formula & space group & case & experiment & method & remark & result \\
\hline
Fd-3m YRh2(110) on P2/c InTaO4(110) & - & - & - & r²SCAN+rVV10 & this method failed a lab check: work of separation & work of interfacial separation 2.94 J/m2 \\
Ag$_{2}$BrCl$_{3}$ & Pm & sheet, 2 monolayers & - & r²SCAN+D4 & - & energy of cleavage 0.2 J/m2 \\
Nb$_{4}$VGe$_{3}$ & I4/mcm & - & - & DFT-r2SCAN & - & highest magnetic moment on any atom 0.95 Bohr magnetons; saturation magnetisation μ_0M_s 0.00 T; magnitude of the spin polarization at the Fermi level 0.00 %; ferromagnetic stabilization energy relative to the lowest competing magnetic order -17 meV per magnetic atom \\
Ag$_{3}$Sn & Pmm2 & - & Ag3Sn (Pmmn): formation enthalpy -16.8 kJ/mol, or -0.0435 eV/atom (298 K) & DFT-r2SCAN & - & E$_{form}$ 0.1 eV/atom \\
Ca2Co7 & R-3m & - & - & DFT-r2SCAN & - & maximum ρλ over the transport axes 26.5 ×10⁻¹⁶ Ω m²; charge-current spin polarization P$_{j}$ 71 % \\
C$_{4}$H$_{6}$N$_{11}$NaO$_{2}$ & C2/c & - & - & r²SCAN+rVV10 & - & m$_{e}$* 3.20 m₀ \\
ZrTiVO$_{6}$ & Pca2$_{1}$ & - & - & r²SCAN+U & - & volumetric mass density 5.06 g/cm³ \\
AgBC$_{4}$P$_{2}$N$_{2}$ & Cmm2 & - & - & DFT-r2SCAN & - & average P nearest-neighbor distance 1.542 angstrom \\
Na$_{2}$CeSb$_{2}$S$_{6}$ & C2/m & - & - & r²SCAN+rVV10 shifted to the HSE06 gap & - & theoretical offset of the absorption onset above the band gap 0.27 eV; optical absorption edge at 10 μm⁻¹ (direct transitions only) 1.91 eV; direct contribution to the absorption coefficient at 589 nm 17 per μm; maximum theoretical PV efficiency for a 0.5-micrometer-thick absorber (direct absorption only) 23.4 % \\
HfZrCoSi$_{2}$ & C2/m & - & - & DFT-r2SCAN & - & elastic constant C$_{46}$ -0.9 GPa \\
WPt$_{3}$ & R-3m & - & - & DFT-r2SCAN & - & bulk elastic modulus 278 GPa \\
Sr4Ag3Sn & Pmm2 & +3% biaxial strain in the (001) plane & - & DFT-PBEsol & - & volume 32 A^3/atom \\
Pb$_{4}$Zr$_{3}$TiO$_{12}$ & Cm & holes & - & HSE06+SOC & - & Seebeck coefficient S at T = 600 K and doping concentration 1e+18 cm⁻³ 657 μV K⁻¹; Seebeck coefficient S at T = 600 K and doping concentration 1e+19 cm⁻³ 459 μV K⁻¹; Seebeck coefficient S at T = 600 K and doping concentration 1e+20 cm⁻³ 267 μV K⁻¹; Seebeck coefficient S at T = 600 K and doping concentration 1e+21 cm⁻³ 112 μV K⁻¹ \\
crystalline NbRu on amorphous ZrO2 with 7 O/nm² between them & - & - & - & r²SCAN with HSE06 band edges & a learned potential made the glass; doubtful & p-type Schottky barrier height 3.557 eV \\
Mg3Zn3S2Se4 & Cm & - & - & DFT-HSE06 & - & theoretical minimum direct energy gap 3.051 eV \\
cubic perovskite BaMoO$_{3}$ & - & sodium incorporated on the barium sublattice, 12.5% Na doping & - & DFT-HSE06 & - & density of states within about 0.4 eV of the Fermi energy 0.281 states/eV per atom \\